DFT results

[Stillinger-Weber (force field)] monoclinic Hg2Zn2Se3Te (space group Cm), +2.4% biaxial strain in the (001) plane: min. optical phonon freq. at Γ (imag. as negative) = 55.59 cm^-1
[r²SCAN] monoclinic In2Ga3O7 (space group C2/m): mean atomic volume = 11.8 Å^3/atom
[r²SCAN] monoclinic Fr2Na3Br4Cl (space group C2/m): static εr = 6.1
[r²SCAN] CuSnP (space group P-6m2): mean imaginary dielectric constant ε₂ due to interband transitions at wavelengths of 800 to 2500 nm = 6.4